DFT results

Compound & Symmetry & Theory & Result \\
\hline
AlTmZn & P6_3/mmc & r²SCAN & volume of the conventional unit cell (Z = 2) 121.5 Å³ \\
HfNYZr2 & P4/mmm & mBEEF & volume of the conventional unit cell (Z = 1) 97.61 Å³ \\
BaS3Sn & R-3c & HSE & cell volume V (hexagonal axes, 30 atoms) 753.5 Å³ \\
Cl5In7Te8 & P321 & r2SCAN+rVV10 & cell volume 779.8 Å³; number of formula units Z 1; volume per atom 38.99 Å³ \\